tetragonal YRu4Sn6 (space group I-42m, no. 121) was studied in PBEsol+SOC, where its room-temperature resistivity equals 230 μΩ·cm.
Within r2SCAN, cubic YScAl4 (space group F-43m, no. 216) is found to have a room-temperature resistivity of 23 μΩ·cm.
rhombohedral As3Se2 (space group R-3m, no. 166) was studied in r2SCAN, where its room-temperature resistivity equals 68 μΩ·cm.
Zr5TaC6 (space group C2/m) was studied in PBEsol, where its room-temperature resistivity equals 17 μΩ·cm.
BaPdSn3 (space group I4mm) was studied in PBEsol+SOC, where its room-temperature resistivity equals 20 μΩ·cm.
TiMoCAs (space group P63mc) was studied in r2SCAN, where its room-temperature resistivity equals 37 μΩ·cm.
tetragonal SrAuIn2Ge (space group I4mm, no. 107) was studied in r2SCAN, where its room-temperature resistivity equals 18 μΩ·cm.
Within PBEsol, tetragonal Sc2ZnSi2 (space group P4/mbm, no. 127) is found to have a room-temperature resistivity of 22 μΩ·cm.